Simulation summary

MS2 gives α-Ga<sub>2</sub>O<sub>3</sub> [No. 167] a unit-cell volume (hexagonal axes, 30 atoms) of 288.5 Å³.
DFT (PBE) gives Sn<sub>2</sub>CSi [No. 156] a conventional cell volume of 87.48 Å³ and a number of atoms in the cell of 4.